Q: What does r2SCAN+U give for triclinic LaNNi<sub>2</sub>O<sub>5</sub> (P-1)?
A: The volume is 13.2 Å³ per atom.